DFT results

CsBPO4F (P213), wavelength: 589 by HSE06 with independent particles => absorption coefficient at 589 nm on HSE06's bands 0 per μm, electronic permittivity by independent particles on HSE06's bands 2.40, Abbe number on HSE06's bands 94.6